Simulation summary

monoclinic Ba6Te3SeS2 (#12), point defect Vac_Ba, site 8j at 0.25 0.33 0.73; r²SCAN+rVV10 with HSE06 band edges; free-to-bound emission linewidth at 300 K (electron capture in charge state -1): 0.34 eV
monoclinic RbIBr2 (#12); HSE; calculated energy band gap: 2.94 eV
hexagonal Pd2Ag7 (#189), point defect Vac_Pd⁰, 27-atom cell; r²SCAN (remark: doubtful: a reported test of magnetic order or of stability may not show what is said of it); mean outward NN displacement Δr around the defect: -0.209 Å; maximum host-atom displacement: 1.376 Å
orthorhombic RuSbAs (#31); PET-OMat-S (machine-learned potential); V/N: 19.5 Å3/atom
orthorhombic Bi2Se2S (#62), point defect Se_Bi, site 4c at 0.34 0.25 0.96, in the growth that favours it most; r²SCAN+rVV10 with HSE06 band edges; defect formation energy of the +1 charge state for EF at the valence band edge: 0.06 eV; defect formation energy of the 0 charge state for EF at the valence band edge: 1.10 eV; defect formation energy of the -1 charge state for EF at the valence band edge: 1.87 eV
cubic Cs2SrHgCl6 (#225); GGA-PBEsol; V/N: 32.2 Å3/atom
tetragonal DyAgTl2 (#139); r²SCAN; shear modulus of elasticity: 27 GPa; Young's modulus E: 71 GPa
monoclinic Ca2PbHfO6 (#14); r²SCAN; calculated lowest direct energy gap with spin–orbit effects: 3.11 eV
triclinic BaGa2SiS6 (#1), (0 1 0) surface plane, terminated by S over Ba, from the bulk band edges; HSE; surface ionization energy: 6.23 eV
SrCa5S6 (C2/m), La on Sr's site, in the growth that favours it most; r²SCAN with HSE06 band edges (remark: further charges may be stable); defect formation energy of the +1 charge state for EF at the valence band edge: -2.73 eV; defect formation energy of the 0 charge state for EF at the valence band edge: 0.65 eV
orthorhombic CaCr2S4 (#74); HSE; calculated energy band gap: 1.84 eV
monoclinic Sr2InRhO6 (#14); r²SCAN; energy above hull (E_hull): 0.0 meV per atom; crystal binding energy relative to isolated atoms: 4.87 eV per atom; crystallographic density Dx: 6.23 g/cm³